## Mo11MnBa6Cs12O48 (space group #1)
r²SCAN+U results
conventional cell volume (78 atoms): 1538 Å³

## Nb (space group Fm-3m)
PBEsol results
conventional cell volume: 72.18 Å³
number of atoms in the cell: 4

## LaLuV2O8 (lanthanum lutetium vanadium oxide) (space group #119)
r²SCAN+D3(BJ)-ATM results
conventional cell volume (Z = 2): 332.8 Å³

## Hf-Mn-Co-Ni compound HfMn3Co3Ni (space group #166)
OFR2 results
conventional cell volume (hexagonal axes): 301.9 Å³
number of formula units Z: 3

## ZrIrAl (space group P63/mmc)
PET-OMat-S (machine-learned potential) results
conventional cell volume: 105.1 Å³
number of atoms in the cell: 6

## RbCsGeBr2Cl2 (space group #107)
HSE06 results
conventional cell volume: 516.0 Å³
number of atoms in the cell: 14

## Nb2O5 (niobium oxide) (space group #65)
r²SCAN+rVV10 results
conventional cell volume: 192.5 Å³
number of atoms in the cell: 14
volume per atom: 13.75 Å³

## CaVIrGe2 (calcium vanadium iridium germanide) (space group #119)
SevenNet-l3i5 (machine-learned potential) results
conventional cell volume: 185.3 Å³
number of atoms in the cell: 10
volume per atom: 18.53 Å³

## In2SiGeO7 (space group #8)
PBEsol results
conventional cell volume (22 atoms): 274.5 Å³

## GaAlPBi (space group #25)
PBE results
conventional cell volume (4 atoms): 105.9 Å³

## BaCaZnSe3 (barium calcium zinc selenide) (space group #11)
MACE-MPA-0 (machine-learned potential) results
conventional cell volume: 340.0 Å³
number of atoms in the cell: 12

## inverse spinel Al2NiO4 (space group #74)
PBE results
conventional cell volume (Z = 4): 267.1 Å³

## CsCN (space group #160)
SevenNet-l3i5 (machine-learned potential) results
conventional cell volume (hexagonal axes, Z = 3): 234.7 Å³
volume per atom: 26.08 Å³

## LiMoF6 (lithium molybdenum fluoride) (space group #225)
r2SCAN results
conventional cell volume: 471.0 Å³
number of atoms in the cell: 32

## MgCu2LiCs3Te4 (space group #12)
r²SCAN+rVV10 results
conventional cell volume: 1400 Å³
number of formula units Z: 4

## In4AsSb3 (space group #38)
PBEsol results
conventional cell volume: 527.6 Å³
number of formula units Z: 2

## Sr3ScB3O9 (space group #148)
r2SCAN results
conventional cell volume (hexagonal axes): 1169 Å³
number of formula units Z: 6
volume per atom: 12.18 Å³

## ordered In0.75Ga0.25N (space group #160)
PBEsol results
conventional cell volume (hexagonal axes, 24 atoms): 347.4 Å³

## AgSeS2O8 (space group #12)
r²SCAN+rVV10 results
conventional cell volume (Z = 2): 322.3 Å³

## CuAuSn (space group I4/mmm)
AM05 results
conventional cell volume: 211.7 Å³
number of formula units Z: 4
volume per atom: 17.64 Å³

## Cs2AlF5 (space group P4/mmm)
PET-MAD-S 1.6 (machine-learned potential) results
conventional cell volume: 165.2 Å³
number of atoms in the cell: 8

## Ga3Fe2Y3O12 garnet
r²SCAN+U results
conventional cell volume (160 atoms): 1880 Å³

## full-Heusler SnVNi2
AM05 results
conventional cell volume (Z = 4): 211.8 Å³

## K3Ag3Sb2 (potassium silver antimonide) (space group #166)
r2SCAN results
conventional cell volume (hexagonal axes, 24 atoms): 746.1 Å³